rhombohedral YInTeS (space group R3m) by r²SCAN+rVV10 → distance to the next valence band 0.93 eV